Computed values

Task: estimate the PET-OMAD-S (machine-learned potential) result for tetragonal Zr5MoRh4 in #123.
Answer: conventional cell volume 173.7 Å³ and number of atoms in the cell 10

Q: What does PBEsol give for orthorhombic TaTi3Si2 in #42?
A: The unit cell volume is 367.0 Å³ and the number of atoms in the cell is 24.

Q: What does PBEsol give for Hf2TiO6 in P-3m1?
A: The cell volume V is 90.75 Å³ and the number of formula units Z is 1.

Q: What does r2SCAN give for monoclinic RuCoGa2 in #12?
A: The unit cell volume is 100.8 Å³ and the number of formula units Z is 2.